Calculations on hexagonal Zn2Lu (P6/mmm) with DFT (PBEsol) yield a unit cell volume of 54.42 Å³, a number of formula units Z of 1 and a volume per atom of 18.14 Å³.